Calculations on the 193Ir Mössbauer spectrum of Mg2Ir2Al3 (space group C2/m) with r²SCAN yield an Ir IS vs. Ir metal of 0.88 mm/s. Calculations on the 193Ir nuclear gamma resonance (NGR) spectrum of Ta5W4Ir (space group P4/mmm) with r²SCAN yield an Ir IS vs. Ir metal of 1.39 mm/s. With r²SCAN, we obtain for the 193Ir nuclear gamma resonance (NGR) spectrum of MgZrIr2 (space group Fm-3m) an Ir IS vs. Ir metal of 0.53 mm/s and an Ir quadrupole splitting of 0.00 mm/s. Calculations on the 193Ir nuclear gamma resonance (NGR) spectrum of La3IrSn3 (space group C2/m) with r²SCAN yield an Ir IS vs. Ir metal of 0.25 mm/s. With r²SCAN, we obtain for the 193Ir nuclear gamma resonance (NGR) spectrum of SmIrIn2 (space group Cmcm) an Ir IS vs. Ir metal of 0.27 mm/s. With r²SCAN, we obtain for the 193Ir nuclear gamma resonance (NGR) spectrum of IrPdAl2 (space group P4/mmm) an Ir IS vs. Ir metal of -0.16 mm/s. With r²SCAN, we obtain for the 193Ir nuclear gamma resonance (NGR) spectrum of NbRuIrPt (space group Pmmm) an Ir IS vs. Ir metal of 0.68 mm/s. Calculations on the 193Ir nuclear gamma resonance (NGR) spectrum of MgIrSi (space group Pnma) with r²SCAN yield an Ir IS vs. Ir metal of 0.51 mm/s. With r²SCAN, we obtain for the 193Ir Mössbauer spectrum of SrIrGa2 (space group Cmcm) an Ir IS vs. Ir metal of 0.80 mm/s. Calculations on the 193Ir Mössbauer spectrum of Sr2CuIrO6 (space group I4/m) with r²SCAN yield an Ir IS vs. Ir metal of 0.80 mm/s. With r²SCAN, we obtain for the 193Ir nuclear gamma resonance (NGR) spectrum of RhIrPt (space group P3m1) an Ir IS vs. Ir metal of 0.11 mm/s. Calculations on the 193Ir nuclear gamma resonance (NGR) spectrum of La3Mg3Ir2In (space group P-62m) with r²SCAN yield an Ir IS vs. Ir metal of 1.92 mm/s. Calculations on the 193Ir nuclear gamma resonance (NGR) spectrum of Y3IrS2 (space group I4/mmm) with r²SCAN yield an Ir IS vs. Ir metal of 3.28 mm/s. With r²SCAN, we obtain for the 193Ir nuclear gamma resonance (NGR) spectrum of CaIrF6 (space group C2/m) an Ir IS vs. Ir metal of -1.76 mm/s. Calculations on the 193Ir nuclear gamma resonance (NGR) spectrum of CaNiIr2Ga4 (space group R-3m) with r²SCAN yield an Ir IS vs. Ir metal of 0.25 mm/s. With r²SCAN, we obtain for the 193Ir nuclear gamma resonance (NGR) spectrum of BaIrIn3 (space group I4mm) an Ir IS vs. Ir metal of -0.12 mm/s. With r²SCAN, we obtain for the 193Ir Mössbauer spectrum of BaCa2IrO5 (space group Immm) an Ir IS vs. Ir metal of -0.91 mm/s. Calculations on the 193Ir nuclear gamma resonance (NGR) spectrum of UIrSi (space group Pnma) with r²SCAN yield an Ir IS vs. Ir metal of 1.26 mm/s. With r²SCAN, we obtain for the 193Ir Mössbauer spectrum of Ti3IrGa2 (space group C2/c) an Ir IS vs. Ir metal of 1.19 mm/s. Calculations on the 193Ir Mössbauer spectrum of ScTiRuIr (space group F-43m) with r²SCAN yield an Ir IS vs. Ir metal of 1.44 mm/s and an Ir quadrupole splitting of 0.00 mm/s. With r²SCAN, we obtain for the 193Ir nuclear gamma resonance (NGR) spectrum of NbNi2Ir (space group Cmcm) an Ir IS vs. Ir metal of 1.25 mm/s. Calculations on the 193Ir Mössbauer spectrum of Li2AgIrF8 (space group Cmmm) with r²SCAN yield an Ir IS vs. Ir metal of -1.50 mm/s. Calculations on the 193Ir nuclear gamma resonance (NGR) spectrum of Zr2Fe2Ir2GaAl (space group P-4m2) with r²SCAN yield an Ir IS vs. Ir metal of 0.84 mm/s. With r²SCAN, we obtain for the 193Ir nuclear gamma resonance (NGR) spectrum of KNiIrF6 (space group Imma) an Ir IS vs. Ir metal of -2.90 mm/s. Calculations on the 193Ir nuclear gamma resonance (NGR) spectrum of Mg3Ir2In3 (space group P-62m) with r²SCAN yield an Ir IS vs. Ir metal of -0.12 mm/s.